First-principles data

Calculations on WIrGe2 (Fm-3m) with PET-MAD-S 1.6 (machine-learned potential) yield a unit cell volume (Z = 4) of 232.5 Å³.
With PET-OMat-S (machine-learned potential), we obtain for Hf2Nb2CN3 (Pm) a volume of the unit cell (8 atoms) of 92.53 Å³.
With PET-OMat-S (machine-learned potential), we obtain for Hg2TiSe2S2 (Fmm2) a unit cell volume of 795.5 Å³ and a number of atoms in the cell of 28.
With PET-OMat-S+D3(BJ) (machine-learned potential), we obtain for Tl2Te5 (I4/m) a unit-cell volume of 472.2 Å³ and a number of atoms in the cell of 14.